First-principles data

formula, symmetry, theory, remark, result
Heusler Pd2MnSn, -, DFT-PBEsol, -, net magnetic moment 4.10 μB per formula unit
Co1 Cu1 Er1, No. 74, DFT-PBEsol, another spin order may be lower, total spin moment 3.16 μB per formula unit
FeNi5, Cmmm, DFT-PBEsol, -, net moment per formula unit 5.77 μB
Bi5 Pr3 Sc1, No. 193, DFT-r2SCAN, 4f moments left out, net magnetic moment 0.00 μB/formula unit
Ga1 Na1 P1, No. 164, DFT-r2SCAN, -, net magnetic moment 0.00 μB per formula unit
La6CoPd2, P21/c, DFT-r2SCAN, the magnetic order is undecided, net moment m per formula unit 1.09 Bohr magnetons
As1 Ca2, No. 166, DFT-r2SCAN, -, net moment 0.00 μB/formula unit
La2 Mn1 O5, No. 14, r2SCAN+U, -, total magnetic moment 0.00 μB/formula unit